r2SCAN and HSE06 gives Cd2Ru2O7 [Fd-3m] an ε$_{∞}$ of 9.86, an ε$_{ionic}$ of 28.1, a refraction index of 3.14, a birefringence of 0.000, a sub-bandgap reflectance of 0.267 and an electronic dipole polarizability of 23.2 Å³ per formula unit.

HSE gives triclinic Cs$_{2}$Np$_{3}$O$_{8}$(SeO$_{3}$)$_{2}$ [P-1, No. 2] a size of the largest magnetic moment inside any neptunium atomic sphere of 0.82 Bohr magnetons.

r²SCAN gives orthorhombic Ta$_{3}$CAs [Cmcm, No. 63] a L* of 75, an a* (CIELAB colour) of 3, a CIE 1976 b* coordinate of 0.00 and a C*$_{ab}$ of 3.

r²SCAN gives hexagonal BaRhAl$_{9}$ [P6$_{3}$/mmc, No. 194] a shear modulus G of 37.6 GPa, a modulus of elasticity of 96.9 GPa, a Poisson's ratio of 0.29, a density ρ of 3.86 g/cc, a bulk modulus B of 73.3 GPa and a universal elastic anisotropy index of 1.0.

r²SCAN predicts that orthorhombic Sc$_{3}$Pd$_{2}$Si$_{3}$ [Cmcm, No. 63] has a L* of 75, an a* (CIELAB colour) of -2, a CIE 1976 b* coordinate of 5 and a C*$_{ab}$ of 5.

r2SCAN+rVV10 predicts that orthorhombic Na$_{4}$Ba$_{3}$As$_{4}$ [Immm, No. 71] has a barium 5p occupation number per atom of 6.0, a centre of gravity of the occupied Ba 5p states with respect to the top of the valence band of -13.66 eV, an arsenic 4s occupation number per atom of 1.8, a centre of gravity of the occupied As 4s states with respect to the top of the valence band of -9.47 eV, an arsenic 4p occupation number per atom of 4.7 and a centre of gravity of the occupied As 4p states with respect to the top of the valence band of -1.46 eV.

r²SCAN gives tetragonal Pb$_{4}$SbAsBr$_{2}$ [I-4m2, No. 119] (+3% biaxial strain in the (001) plane) an a-axis lattice constant of 6.524 Å, a unit-cell parameter c of 12.95 Å, a density ρ of 7.143 g/cc, an average nearest-neighbor distance of 3.007 Å, a shortest As–X distance (X in the first shell) of 2.820 Å and a longest As–X distance (X = first-shell neighbor) of 3.270 Å.

r²SCAN predicts that rhombohedral SrAl$_{2}$Sb$_{2}$O$_{7}$ [R32, No. 155] has a Pugh ratio (K/G) of 2.36, a longitudinal speed of sound of 4.88 km s⁻¹, a S-wave velocity V$_{S}$ of 2.54 km s⁻¹, an average sound velocity of 2.84 km s⁻¹, a θ$_{Debye}$ of 335 K and a minimum phonon thermal conductivity of 0.87 W m-1 K-1.